Calculated properties

According to r2SCAN meta-GGA, beta-strontium orthosilicate in #14 has a F_vib(50 K) of 69 meV per atom, a F_vib(100 K) of 67 meV per atom, a F_vib(200 K) of 56 meV per atom, a F_vib(298 K) of 37 meV per atom, a F_vib(600 K) of -56 meV per atom and a F_vib(1000 K) of -234 meV per atom.
According to r2SCAN+U, perovskite sodium nickel fluoride has a mean onsite force constant of the sodium atoms of 55 N/m, a mean onsite force constant of the nickel atoms of 243 N/m and a mean onsite force constant of the fluorine atoms of 110 N/m.
At the r2SCAN with HSE06's shift level, melt-quenched amorphous Ag15Ge14Sb23Te48 (at.%) (remark: a learned potential made the glass) shows a real part of the refractive index at 1550 nm of 5.060.
At the r2SCAN meta-GGA level, Ba4Au9Al13 in #187 shows an enthalpy of formation of -0.59 eV atom⁻¹.
At the HSE06 hybrid DFT level, Ta_Ga in melt-quenched amorphous In–Ga–Zn–O (14.3 at.% In, 14.3 at.% Ga, 14.3 at.% Zn and 57.1 at.% O) (remark: this method missed its lab check; a learned potential made the glass; only 2 of 6 sites gave a value) shows a spread (1σ) across sites of the vertical defect level above Ev for charge 0 to +1 of 0.01 eV.
According to r2SCAN meta-GGA, Y4MgIn3 in #139 has an imaginary part of the interband dielectric function at 3 eV of 12 and an imaginary part of the interband dielectric function at 5 eV of 5.1.
At the r2SCAN+rVV10 level, Ba3Ge2O4 in #166 shows an atomic volume of 20.5 Å^3/atom.
According to r2SCAN meta-GGA, Na2BeB2O5 in #15 has a max. phonon frequency of 1517 cm-1, an ωLO,max at Γ of 1517 cm-1, an average phonon frequency ⟨ω⟩ of 554 cm-1, a Debye characteristic temperature from the first moment of the phonon spectrum of 1062 K, a widest phononic band gap of 158 cm-1 and an energy of zero-point lattice vibrations of 103.0 meV per atom.
According to vdW-DF-cx, a freestanding sheet of Na2H6PtO6 in #147 (2 monolayers) has a cleavage energy Ecl of 0.74 J/m².
At the r2SCAN meta-GGA level, Sr4Y4Mn2Fe3Zr3O24 in #14 shows a shear modulus μ of 86 GPa and an elastic modulus of 221 GPa.
At the r2SCAN+rVV10 level, C16H18O4 in P-1 shows an enthalpy of formation of -0.24 eV atom⁻¹.
According to r2SCAN meta-GGA, a vacancy–titanium defect pair (VZr–TiZr) in monoclinic zirconia (remark: some electrons of Ti_Zr–v_Zr(-5) may be the host's own; Ti_Zr–v_Zr(-5) may not be converged; Ti_Zr–v_Zr can rearrange into a lower defect; v_Zr can rearrange into a lower defect) has an Eb ((Ti_Zr–V_Zr)⁵⁻ from Ti_Zr⁻ + V_Zr⁴⁻, positive means attraction) of -0.44 eV.
At the r2SCAN meta-GGA level, Sc3MnFe8 in R3m shows a Drude plasma energy ħΩ_p of 2.88 eV, a Fermi velocity vF (rms) of 2.02 ×10⁵ m/s, a ρ·λ of 15.0 ×10⁻¹⁶ Ω m², a min. plasma freq. of 2.63 eV, a ħω_p (max) of 3.00 eV and a resistivity × MFP along the best axis of 14.7 ×10⁻¹⁶ Ω m².
According to r2SCAN with HSE06 band edges, a germanium vacancy (VGe) in La2MgGeO6 in #148 (growth conditions giving the lowest defect formation energy) (remark: further charges may be stable) has an energy of formation for net charge -4 with the electron chemical potential at the VBM of 13.09 eV.
According to r2SCAN meta-GGA, Am2O2Se in #164 has an Am atomic magnetic moment μ(Am) of 5.44 μB, an O atomic magnetic moment μ(O) of -0.08 μB and a Se atomic magnetic moment μ(Se) of -0.12 μB.
According to r2SCAN+rVV10, SrCu2Sn2Te4 in Cm has an atomic volume of 30.2 Å^3/atom.
At the r2SCAN+rVV10 level, melt-quenched amorphous Si0.78Al0.22O0.329N1.041 (remark: a learned potential made the glass) shows a vibrational specific heat (harmonic, T = 100 K) of 0.177 J/(g K), a vibrational specific heat (harmonic, T = 150 K) of 0.333 J/(g K), a vibrational specific heat (harmonic, T = 200 K) of 0.476 J/(g K), a vibrational specific heat (harmonic, T = 250 K) of 0.601 J/(g K), a vibrational specific heat (harmonic, T = 300 K) of 0.706 J/(g K) and a vibrational specific heat (harmonic, T = 400 K) of 0.863 J/(g K).
According to PBEsol+SOC, Nd2InNO3 in #107 has a magnetization M of 0.84 μB per atom.
According to r2SCAN shifted to the HSE06 gap, KSrZnF6 in Imma has a computed excess of the optical onset over the energy gap of 0.02 eV, a direct absorption onset at α = 10 μm⁻¹ of 2.26 eV and a maximum theoretical PV efficiency for a 0.5-micrometer-thick absorber (direct absorption only) of 21.6 %.
At the r2SCAN meta-GGA level, NdCoSi3 in #107 shows a neodymium 5d density of states at the Fermi energy per eV per neodymium atom of 0.25, a cobalt 3d density of states at the Fermi energy per eV per cobalt atom of 0.50 and a silicon 3p density of states at the Fermi energy per eV per silicon atom of 0.22.
According to DFT (PBEsol), In2AlGaN3As in #8 has an enthalpy of formation of -0.20 eV atom⁻¹.
According to r2SCAN+rVV10, Ca5MnSe6 in #12 (at a temperature of 600 K) has an intragranular κ_lat along the a axis (grain size 100 nm) of 1.6 W/m-K, a lattice thermal conductivity κL of an individual 100 nm crystallite along the b axis of 1.6 W/m-K and a lattice thermal conductivity along the c axis within a single 100 nm grain of 1.7 W/m-K.
According to r2SCAN meta-GGA, Y2Mn3RuGe4 in P-4m2 (remark: metallic, and in good metals electrons carry most of the heat) has a bulk-to-shear modulus ratio of 1.64, a longitudinal wave speed cL of 5.24 km/s, a transverse elastic wave velocity vt of 3.04 km/s, a mean sound speed of 3.37 km/s, a TD of 385 K and a minimum lattice thermal conductivity of 0.93 W/m-K.
At the r2SCAN shifted to the HSE06 gap level, LaScIrO6 in #163 shows a computed excess of the optical onset over the energy gap of 0.19 eV, a direct absorption onset at α = 10 μm⁻¹ of 2.30 eV, a coefficient of direct absorption for 589 nm light of 0.047 per μm and a maximum theoretical PV efficiency for a 0.5-micrometer-thick absorber (direct absorption only) of 17.1 %.
At the r2SCAN+D3(BJ) level, Zn substituting for B (site 1 of 3) in AlBN2 in Imm2 (12.5% Zn) (remark: doubtful: the cells may differ in a second way, such as a distortion that only some of them made, so their differences needn't come from the stated change) shows a computed largest gap near EF of 2.204 eV.
At the r2SCAN + SOC level, holes in the valence band of AgBiP2S6 in #2 (remark: The undoped crystal's own electrons and holes change the coefficient by 10 μV/K or more up to 10¹⁸ per cm³ at 900 K, and the second set's often at heavier doping and lower temperature too. Those values hang on the gap, and on giving electrons and holes the same relaxation time. r2SCAN usually makes a gap too narrow. HSE06 gives these bands a gap of 1.56 eV) shows a maximum power factor per unit relaxation time (PF/τ) at 300 K of 7.4 ×10¹⁰ W/(m K² s), a maximum power factor per unit relaxation time (PF/τ) at 600 K of 12 ×10¹⁰ W/(m K² s) and a maximum power factor per unit relaxation time (PF/τ) at 900 K of 13 ×10¹⁰ W/(m K² s).
According to r2SCAN meta-GGA, Ta3NbFe2 in #123 has a magnitude of the Fe spin magnetic moment with spin-orbit coupling of 1.79 μB.
At the r2SCAN+rVV10 shifted to the HSE06 gap level, BaAuPuTe3 in #63 shows a refractive index in the long-wavelength limit of 2.92, an optical dielectric constant of 8.53, an index of refraction n for 589 nm light of 3.03, a birefringence in the long-wavelength limit of 0.146, a birefringence (λ = 589 nm) of 0.300 and a direct absorption onset at α = 1 μm⁻¹ of 1.60 eV.
According to PBE0, Mg on Hf's site next to Ta on Hf's site in monoclinic HfO2 in P21/c (remark: the host may rearrange around Mg_Hf–Ta_Hf(+1)) has an Eb ((Mg_Hf–Ta_Hf)⁺ from Mg_Hf⁰ + Ta_Hf⁺, positive means attraction) of 0.20 eV.
According to r2SCAN meta-GGA, LaRhTe in #156 (remark: metallic, and in good metals electrons carry most of the heat) has a bulk-to-shear modulus ratio of 6.51, a longitudinal wave speed cL of 3.70 km/s, a transverse elastic wave velocity vt of 1.32 km/s, a mean sound speed of 1.50 km/s, a TD of 154 K and a minimum lattice thermal conductivity of 0.42 W/m-K.
At the r2SCAN meta-GGA level, FeCoGe4 in I4/mcm shows a principal EFG component Vzz at the Ge site of -5.32 ×10²¹ V/m², an EFG asymmetry parameter η at the Ge site of 0.71, a Ge quadrupolar coupling constant CQ (absolute value) of 25.2 MHz and a maximum germanium nuclear quadrupole resonance (NQR) frequency of 4.03 MHz.
According to r2SCAN meta-GGA, MgNi9Ge2 in #123 has a nearest-neighbour Ni–Ge distance of 2.47 Å, a Ni–Ni nearest-neighbor distance of 2.48 Å and a nearest-neighbour Mg–Ni distance of 2.52 Å.